Calculated properties

We ran r2SCAN+rVV10 on In4B2N5As in P3m1 and found that its unit cell volume is 165.5 Å³ and its number of formula units Z is 1.
When LiO8 in P-1 is calculated with LDA, the unit cell volume is 82.88 Å³ and the number of formula units Z is 1.